First-principles data

Within PET-MAD-S 1.6 (machine-learned potential), ordered Cd₀.₂Zn₀.₈S₀.₆Se₀.₄ [No. 119] is found to have a unit cell volume (20 atoms) of 436.9 Å³.

Within DFT-r2SCAN, PtPb₂ [No. 140] is found to have a volume of the conventional unit cell (Z = 4) of 285.8 Å³.

Pb₇SnTe₈ [No. 225] was studied in r²SCAN+rVV10, where its volume of the conventional unit cell (64 atoms) equals 2168 Å³.

Within PET-OMat-S (machine-learned potential), SnGe₃S₆SeTe [No. 160] is found to have a volume of the unit cell (hexagonal axes) of 813.1 Å³, a number of formula units Z of 3 and a volume per atom of 22.59 Å³.

Within Stillinger-Weber (force field), ordered CdS₀.₂₅Se₀.₅Te₀.₂₅ [No. 38] is found to have a cell volume (16 atoms) of 454.6 Å³.

LaNiPtZn [No. 160] was studied in DFT-r2SCAN, where its volume of the unit cell (hexagonal axes) equals 234.6 Å³ and its number of atoms in the cell equals 12.

Within DFT-r2SCAN, CaRh₃GaGe [No. 187] is found to have a volume of the unit cell (Z = 1) of 102.5 Å³.

HfV₄C₄P [No. 139] was studied in DFT-r2SCAN, where its unit cell volume equals 221.1 Å³ and its number of atoms in the cell equals 20.